a-O-Si-N (36.4 at.% Si and 18.2 at.% N, balance O), point defect Te_Si, average over sites
functional: hybrid DFT (HSE06)
remark: this method missed its lab check in oxides; a learned potential made the glass; HSE06 spreads holes too much in silica; only 1 of 6 sites gave a value
E_vert(+1→+2) referenced to the valence band maximum: -1.54 eV
E_CBM − ε_vert(+1→+2): 6.86 eV

CaLuF5 (C2/c)
functional: r2SCAN shifted to the HSE06 gap
real part of the refractive index at 589 nm with the electric field 41° off the a axis: 1.53
refractive index n along [010] at λ = 589 nm: 1.55
589 nm refractive index for polarization 45° off the c-axis: 1.55

Ta2Rh3 (Fdd2)
functional: DFT (r2SCAN)
free-carrier plasma energy without interband screening: 2.40 eV
lowest principal unscreened plasma frequency: 2.00 eV
lowest-energy plasmon: 19.26 eV
absorptance averaged over the solar spectrum in the opaque limit: 40 %
light transmittance τ_v of a 10 nm layer: 15 %
spectral width of the indefinite-permittivity range: 0.00 eV

monolayer WSi2N4 on Pt(111)
functional: r2SCAN+rVV10
work of adhesion W_adh for rigid separation: 0.554 J/m²
monolayer–substrate separation: 3.112 Å
WF of the contact: 5.816 eV
E_vac(with sheet) − E_vac(without sheet): -0.951 eV

Hf2Rh5Al (Pbam)
functional: DFT (r2SCAN)
hafnium electric field gradient (V_zz): 2.71 ×10²¹ V/m²
Hf-site field-gradient asymmetry parameter: 0.46
absolute value of eQV_zz/h at the hafnium nucleus: 221 MHz
highest NQR transition frequency for Hf: 46.3 MHz
aluminum electric field gradient (V_zz): 1.44 ×10²¹ V/m²
Al-site field-gradient asymmetry parameter: 0.71

La3EuHf4O14 (R-3m)
functional: DFT (r2SCAN)
size of the spin moment per europium atom with spin-orbit interaction included: 5.95 μ_B
total spin magnetic moment with spin-orbit coupling: 5.98 μB per formula unit

triclinic La2W2O9, point defect Zr_La, 2i site at (0.34, 0.85, 0.74), under the growth conditions most favorable for the defect
functional: r2SCAN with HSE06 band edges
remark: further charges may be stable
defect formation energy of the +1 charge state for E_F at the valence band edge: -2.09 eV
defect formation energy of the 0 charge state for E_F at the valence band edge: 1.51 eV

Pd3Ga2 (R-3m)
functional: DFT (r2SCAN)
average volume per atom: 15 Å³/atom

Hg3Zn4Te7 (R3m), -4.5% (0001) biaxial strain
functional: Stillinger-Weber (force field)
average volume per atom: 29 Å³/atom

InGaZnO4 (P2/m), V_In-W_In complex, chemically ordered alloy
functional: DFT (r2SCAN)
remark: W_In(+3) may not be converged
pairing energy ((W_In–V_In)^•• from W_In^••• + V_In′, energy released on pairing): 2.40 eV
pairing energy ((W_In–V_In)^• from W_In^••• + V_In′′, energy released on pairing): 3.13 eV
pairing energy ((W_In–V_In)^× from W_In^••• + V_In′′′, energy released on pairing): 3.75 eV

TiCrNiAl (F-43m), +1.2% strain applied along the [001] axis
functional: WC
net magnetization: 0.4 μB/atom

Cu2InSe2S (Cc)
functional: DFT (r2SCAN)
Fermi-level DOS projected onto Cu 3d orbitals (per eV per Cu atom): 0.59
Fermi-level DOS projected onto In 5s orbitals (per eV per In atom): 0.012
Fermi-level DOS projected onto In 5p orbitals (per eV per In atom): 0.049
Fermi-level DOS projected onto Se 4p orbitals (per eV per Se atom): 0.51
Fermi-level DOS projected onto S 3p orbitals (per eV per S atom): 0.52